Calculated properties

| Compound | Space group | Theory | Remark | Result |
|---|---|---|---|---|
| SnTiO3 | No. 11 | r2SCAN+rVV10 | - | cell volume V 140.4 Å³; number of atoms in the cell 10 |
| ScSb3S6 | No. 62 | r2SCAN+rVV10 | - | volume of the unit cell 1887 Å³; number of atoms in the cell 80 |
| V2AlAs3 | No. 38 | r2SCAN+rVV10 | - | volume of the unit cell 666.7 Å³; number of atoms in the cell 36; volume per atom 18.52 Å³ |
| TaTiGe | No. 69 | DFT (PBEsol) | - | volume of the conventional unit cell (Z = 8) 387.8 Å³ |
| Zr6RuSn2 | No. 189 | r2SCAN meta-GGA | - | unit cell volume 196.9 Å³; number of atoms in the cell 9 |
| CaGe2 | No. 164 | DFT (PBE) | - | cell volume V 71.10 Å³; number of formula units Z 1 |
| Ga6P3SbAs2 | No. 8 | r2SCAN meta-GGA | - | volume of the conventional unit cell (24 atoms) 537.1 Å³ |
| α-Ga2O3 | - | DFT (PBE) | - | unit cell volume (hexagonal axes, 30 atoms) 305.6 Å³ |
| YRu6As4 | No. 187 | r2SCAN meta-GGA | - | volume of the unit cell 168.5 Å³; number of atoms in the cell 11 |
| hydrophilite (CaCl2) | - | LAK | - | unit cell volume (6 atoms) 165.6 Å³ |
| BaHg2Tl2 | No. 129 | DFT (PBEsol) | - | conventional cell volume 298.3 Å³; number of atoms in the cell 10 |
| YRu | No. 221 | HSE06 hybrid DFT | - | unit-cell volume (2 atoms) 38.74 Å³ |
| RbLiHgSe2 | No. 119 | PET-OMAD-S (machine-learned potential) | - | cell volume (10 atoms) 260.1 Å³ |
| ZrTeClI | No. 160 | r2SCAN+D3(BJ) | - | unit-cell volume (hexagonal axes, Z = 3) 366.7 Å³ |
| CdGe5Te6 | No. 156 | r2SCAN+rVV10 | - | unit cell volume (12 atoms) 339.0 Å³ |
| Cd4S3Se | No. 8 | PET-OMAD-S (machine-learned potential) | - | volume of the conventional unit cell 409.1 Å³; number of formula units Z 2 |
| Li4TiSnO6 | C2/m | r2SCAN meta-GGA | - | volume of the unit cell (Z = 2) 234.8 Å³ |
| GdYAl | No. 62 | r2SCAN meta-GGA | - | unit cell volume (Z = 4) 323.5 Å³; volume per atom 26.96 Å³ |
| gamma-Ca2SiO4 | No. 62 | PET-MAD-S 1.6 (machine-learned potential) | - | unit cell volume 384.1 Å³; number of atoms in the cell 28; volume per atom 13.72 Å³ |
| YScGaN3 | No. 44 | r2SCAN meta-GGA | - | unit cell volume 143.9 Å³; number of formula units Z 2 |
| BSe | No. 166 | rev-vdW-DF2 | - | cell volume V (hexagonal axes, Z = 6) 195.2 Å³; volume per atom 16.27 Å³ |
| Ag3VS4 | No. 215 | r2SCAN meta-GGA | - | conventional cell volume 214.3 Å³; number of atoms in the cell 8 |
| BaGa2Se4 | No. 97 | r2SCAN meta-GGA | - | cell volume V (14 atoms) 409.6 Å³ |
| TaNb2FeC2 | No. 194 | DFT (PBE) | - | cell volume (Z = 2) 155.2 Å³; volume per atom 12.93 Å³ |
| NbCo4Al3Ge | No. 160 | r2SCAN meta-GGA | - | volume of the conventional unit cell (hexagonal axes) 345.6 Å³; number of formula units Z 3 |
| Zr3TiC2Pb2 | No. 156 | HISS+SOC | - | cell volume V 139.4 Å³; number of formula units Z 1 |
| BaHgBi | P63/mmc | WC | - | unit cell volume 188.5 Å³; number of formula units Z 2; volume per atom 31.42 Å³ |
| Ti2MoCu | No. 225 | EAM (force field) | - | unit cell volume 255.1 Å³; number of formula units Z 4 |
| Co2BC3 | No. 69 | r2SCAN meta-GGA | doubtful | unit cell volume (48 atoms) 380.2 Å³ |
| Ti4CN | No. 119 | r2SCAN+SOC | - | cell volume V 155.5 Å³; number of atoms in the cell 12; volume per atom 12.96 Å³ |
| MnNi2Si | Fm-3m | MACE-MPA-0 (machine-learned potential) | - | unit-cell volume (16 atoms) 185.8 Å³ |
| Hf6PtAl2 | No. 189 | vdW-DF3-opt2 | - | conventional cell volume (Z = 1) 178.0 Å³ |